- Sc3Ru2PdGa3 (space group P-62m): DFT-r2SCAN (remark: metallic, and in good metals electrons carry most of the heat) bulk over shear modulus 4.50, longitudinal sound speed 4.82 km/s, transverse sound speed 1.99 km/s, mean sound speed 2.26 km/s, Debye temperature 262 K, minimum lattice thermal conductivity 0.75 W/(m K)
- Dy9Sb5O5 (space group P4/n): DFT-r2SCAN resistivity times mean free path along worst axis 146 ×10⁻¹⁶ Ω m²
- Rb2(H3PO4)(SeO4) (space group Pc): DFT-r2SCAN strongest infrared line 2408 cm-1, strongest infrared line's intensity 5895 km/mol, total infrared intensity 19020 km/mol, highest polar longitudinal frequency 2778 cm-1
- 1L arsenene/Pd (111): r2SCAN+rVV10 unrelaxed work of separation 2.025 J/m², spacing 2.165 Å, work function of the contact 5.361 eV, change of vacuum level on adding the sheet -0.610 eV
- PtCoCuAl2 (space group Cm): DFT-PBEsol density of states within about 0.4 eV of the Fermi level 0.669 states/eV per atom, highest zone-centre vibration of the computed cell 407.0 cm⁻¹
- film of hexagonal K3Bi (0001) on rhombohedral Al2O3 (01-12): r2SCAN+rVV10 work of separation 0.416 J/m², shortest distance across 2.61 Å, interface dipole -1.52 eV
- NbNiRh2 (space group R-3m): DFT-r2SCAN density 10.74 g/cm³, energy above competing phases 11 meV/atom, cohesive energy 5.96 eV/atom, states at Fermi level 0.65 per eV per atom
- γ-GaSe (space group R3m), Ga vacancy, site 3a at 0 0 0.1, in the growth that favours it most: r2SCAN+rVV10 with HSE06 band edges (remark: further charges may be stable) formation energy with Fermi level in mid gap 1.44 eV
- AsPO5 (space group P2_12_12_1): DFT-r2SCAN rms displacement at 298 K (O, a) 0.079 Å, rms displacement at 298 K (O, b) 0.073 Å, rms displacement at 298 K (O, c) 0.079 Å
- Mg2ZnGa3 (space group Cm): DFT-r2SCAN interband ε2 (0.5 eV) 21, interband ε2 (0.75 eV) 23, interband ε2 (1 eV) 22, interband ε2 (1.25 eV) 26, interband ε2 (1.5 eV) 39, interband ε2 (2 eV) 50
- Pb2ZrTiO6 (space group R3m), fluorine-for-oxygen substitution (F_{O}), Wyck. 9b, frac. coords. 0.17 0.83 0.29: r2SCAN with HSE06 band edges (remark: further charges may be stable) zero phonon line (hole capture at charge 0) 3.26 eV, relaxation energy (hole capture at charge 0) 0.80 eV, mean phonon energy (hole capture at charge 0) 79 meV, classical barrier to nonradiative capture (hole capture at charge 0) 1.87 eV, emission peak if radiative (hole capture at charge 0) 2.45 eV, emission width at 300 K (hole capture at charge 0) 0.62 eV
- HfRhPt2 (space group P4/mmm): DFT-r2SCAN nearest neighbours (Hf–Rh) 2.79 Å, nearest neighbours (Pt–Pt) 2.79 Å